{"formula": "Mg30NiVO32", "sg": "P4/mmm", "xc": "r2SCAN+U", "mean on site force constant (Mg) [N/m]": 192, "mean on site force constant (Ni) [N/m]": 206, "mean on site force constant (V) [N/m]": 292, "mean on site force constant (O) [N/m]": 201}
{"formula": "KLaP2S6", "sg": "P2_1/c, no. 14", "xc": "r2SCAN meta-GGA", "mean on site force constant (K) [N/m]": 26, "mean on site force constant (La) [N/m]": 99, "mean on site force constant (P) [N/m]": 393, "mean on site force constant (S) [N/m]": 146}
{"formula": "radium magnesium chloride Ra2MgCl6", "sg": "P2_1/c, no. 14", "xc": "r2SCAN+rVV10", "mean on site force constant (Ra) [N/m]": 55, "mean on site force constant (Mg) [N/m]": 116, "mean on site force constant (Cl) [N/m]": 60}
{"formula": "calcium nickel boride CaNi4B", "sg": "P6/mmm, no. 191", "xc": "r2SCAN meta-GGA", "mean on site force constant (Ca) [N/m]": 100, "mean on site force constant (Ni) [N/m]": 143, "mean on site force constant (B) [N/m]": 184}
{"formula": "NaNd(SO4)2", "sg": "P-1, no. 2", "xc": "r2SCAN meta-GGA", "mean on site force constant (Na) [N/m]": 32, "mean on site force constant (Nd) [N/m]": 214, "mean on site force constant (S) [N/m]": 1249, "mean on site force constant (O) [N/m]": 365}
{"formula": "Y(ClO4)3", "sg": "P63/m", "xc": "r2SCAN meta-GGA", "mean on site force constant (Y) [N/m]": 168, "mean on site force constant (Cl) [N/m]": 1360, "mean on site force constant (O) [N/m]": 365}
{"formula": "SiSeS", "sg": "P2_1/c, no. 14", "xc": "r2SCAN+rVV10", "mean on site force constant (Si) [N/m]": 285, "mean on site force constant (Se) [N/m]": 151, "mean on site force constant (S) [N/m]": 179}
{"formula": "gallium aluminum nitride GaAl2N3", "sg": "Cc, no. 9", "xc": "r2SCAN meta-GGA", "mean on site force constant (Ga) [N/m]": 304, "mean on site force constant (Al) [N/m]": 352, "mean on site force constant (N) [N/m]": 334}